compound; space group; system; functional; remark; result
GdI4; C2/m; -; r2SCAN+rVV10; -; "in-plane electron effective mass 1.1 m_e; m_e* (DOS) 3.9 m_e; N_C (300 K) 1.9e+20 per cm³; CB1–CB2 separation within the CBM spin channel 0.57 eV; hole effective mass m_h* 3.6 m_e; effective mass of holes within the layers 5.0 m_e"
Ag4SbSe5; I4/m; -; r²SCAN; -; "Drude plasma frequency 3.71 eV; square root of the mean-square Fermi velocity 4.88 ×10⁵ m/s; product of resistivity and mean free path 18.6 ×10⁻¹⁶ Ω m²; lowest plasma frequency ω_p 3.07 eV; ω_p,max 4.72 eV; product of resistivity and electron mean free path along the most favourable axis 12.5 ×10⁻¹⁶ Ω m²"
Fe4B6O13; Cm; -; HSE06, on the structure from r2SCAN+U; -; electronic part of the relative permittivity (ε_el) 2.88
Np(BF4)3; P6_3/m; -; HSE; -; calculated E_gap 4.25 eV
YMg6Zn2; P4/mmm; -; r²SCAN; -; "4d-projected electron count per Y site in the occupied bands 2.7; mean energy of the filled yttrium 4d states measured from the Fermi level -1.47 eV; 3d-projected electron count per Zn site in the occupied bands 10; mean energy of the filled zinc 3d states measured from the Fermi level -7.40 eV"
V5MnRu2; I4/mmm; -; r²SCAN; -; magnetic moment per atom 0.01 μB per atom
Pb2WO5; C2/m; -; r²SCAN; -; "√⟨u_a²⟩ of Pb at 298 K 0.115 Å; RMS atomic displacement (Pb, b axis, 298 K) 0.128 Å; Pb c-axis RMS displacement at 298 K 0.115 Å; √⟨u_a²⟩ of W at 298 K 0.098 Å; RMS atomic displacement (W, b axis, 298 K) 0.117 Å; W c-axis RMS displacement at 298 K 0.110 Å"
Fe5B2P; I4/mcm; -; GGA-PBEsol; -; bulk resistivity at room temperature 60.0 μΩ-cm
MoIn2SbO8; Cmmm; -; LDA; not the ground state; largest atomic spin magnetic moment 0.669 μB
Ga5P3Se3; Pmm2; at 300 kelvin; r²SCAN; -; "third-order force as a percentage of the second-order force for classical thermal displacements 16; four-phonon percentage of the total scattering rate of heat-carrying phonons 14; percentage of lattice thermal conductivity from wave-like tunnelling 1"
(100) V5Ru2Fe surface; I4/mmm; film thickness 6.2 Å; HSE; -; density of electronic states g(E) within roughly 0.2 eV on either side of the Fermi level 0.579 states/eV per atom
YCo4B; P6/mmm; hydrogen in an interstitial position (H_i); r²SCAN; -; "H binding energy (one added atom) 0.01 eV; V(host + one H atom) − V(host) 2.0 Å^3; change in total magnetic moment of the cell on adding one H atom 0.11 μB; total moment difference M_tot(host) − M_tot(host + one H atom) -0.11 μB"
CoP3; Im-3; -; revPBE; -; "elastic constant C33 305 GPa; elastic constant C44 110 GPa; elastic constant C66 110 GPa"
BaLa2Te4; Pnma; -; r2SCAN+rVV10; -; "distance to the convex hull 17 meV atom⁻¹; atomization energy per atom 4.90 eV atom⁻¹; D_calc 5.85 g/cm³; energy of formation including the spin-orbit interaction -1.935 eV atom⁻¹"
LiSb3O8; P2_1/c; -; r²SCAN; -; "elastic constant C44 108 GPa; elastic constant C55 85.1 GPa; elastic constant C66 147 GPa; elastic constant C15 -23.4 GPa; elastic constant C25 15.8 GPa; elastic constant C35 -29.4 GPa"
Na3NiCo3O8; R-3m; -; r2SCAN+U shifted to the HSE06 gap; -; "long-wavelength limit of the optical refractive index n_∞ 2.30; electronic part of the relative permittivity (ε_el) 5.27; n(589 nm) 2.48; long-wavelength birefringence 0.360; refractive-index anisotropy at 589 nm 0.450; direct optical absorption onset E_onset at 1 μm⁻¹ 2.66 eV"